{"formula": "monoclinic KYbW₂O₈", "xc": "r2SCAN+D4", "unit cell volume (Z = 4) [Å³]": 614.4}
{"formula": "α-Sr₃(PO₄)₂", "sg": "R3̄m, no. 166", "xc": "PBEsol, at 300 K with vibrations, on the crystal relaxed again in that", "unit cell volume (hexagonal axes) [Å³]": 501.5, "number of formula units Z": 3}